Simulation summary

NaPt<sub>3</sub>B (P6/mmm) | PBEsol | net magnetization 0.00 μ_B/atom
Bi<sub>6</sub>SeO<sub>12</sub> (R-3), tin replacing bismuth (SnBi) | r²SCAN with HSE06 band edges | ε(1+/0) − E<sub>v</sub> 1.76 eV | E<sub>c</sub> − ε(1+/0) 1.26 eV | ε(0/1−) − E<sub>v</sub> 2.91 eV
YRh<sub>4</sub>Al<sub>3</sub> (R-3m) | r2SCAN | average Bader volume per Y atom 12.8 Å3 | average Bader volume per Rh atom 21.9 Å3 | average Bader volume per Al atom 6.4 Å3
Cs<sub>3</sub>TaF<sub>8</sub> (P6<sub>3</sub>mc) | r2SCAN | density-of-states mass of conduction electrons 41 mₑ | effective density of states for electrons at room temperature 6.6e+21 cm⁻³ | energy separation to the next conduction band 0.00 eV | effective mass of holes 14 mₑ | density of states effective mass of holes 14 mₑ | valence-band effective DOS at room temperature 1.3e+21 cm⁻³